Computed values

We ran r2SCAN+U on the strontium manganese oxide Sr3Mn2O6 (I4/mmm) and found that its volume of the conventional unit cell is 296.1 Å³ and its number of formula units Z is 2. We ran r²SCAN on the zirconium tantalum carbide Zr2TaC3 (Pnma) and found that its volume of the conventional unit cell is 295.7 Å³, its number of atoms in the cell is 24 and its volume per atom is 12.32 Å³. We ran PET-OMat-S (machine-learned potential) on HfGeTe4 (Cmc2_1) and found that its unit cell volume is 743.6 Å³ and its number of formula units Z is 4. We ran SevenNet-0 (machine-learned potential) on the Ni-Sn compound Ni3Sn4 (C2/m) and found that its unit cell volume is 256.2 Å³, its number of formula units Z is 2 and its volume per atom is 18.30 Å³. We ran PBEsol on Mg2Hf2As3P (Pm) and found that its unit cell volume (8 atoms) is 156.8 Å³. We ran PBEsol on the hafnium phosphide Hf3P (Cmcm) and found that its unit cell volume (16 atoms) is 298.0 Å³. We ran PBEsol on AlIn3N2Sb2 (Pmm2) and found that its cell volume V is 174.7 Å³ and its number of formula units Z is 1. We ran HSE06+D3 on PbTiO3 (R-3) and found that its conventional cell volume (hexagonal axes) is 442.2 Å³ and its number of formula units Z is 6. We ran PBEsol on Ti2TaVSi4 (Pmmm) and found that its unit cell volume (8 atoms) is 112.7 Å³ and its volume per atom is 14.09 Å³. We ran r2SCAN+rVV10 on OsRbH2Cl8 (P-1) and found that its volume of the conventional unit cell (12 atoms) is 279.0 Å³. When ordered Ba2Sn0.5Ge0.5Se0.5S3.5 (P1) is calculated with HISS, the volume of the unit cell is 411.6 Å³, the number of atoms in the cell is 14 and the volume per atom is 29.40 Å³. When Ta4Nb3Re (P4/mmm) is calculated with r²SCAN, the unit-cell volume is 140.1 Å³, the number of formula units Z is 1 and the volume per atom is 17.51 Å³. When tungsten mononitride (Pnma) is calculated with TPSS, the unit cell volume (Z = 4) is 81.12 Å³. When rubidium hexafluoroarsenate (R-3m) is calculated with r²SCAN, the cell volume (hexagonal axes, Z = 3) is 379.7 Å³. When Zr2V3Pb3Si (P-62m) is calculated with PBE, the unit cell volume is 356.9 Å³ and the number of formula units Z is 2. When fluorite magnesium fluoride (Fm-3m) is calculated with SevenNet-0 (machine-learned potential), the conventional cell volume (12 atoms) is 125.9 Å³.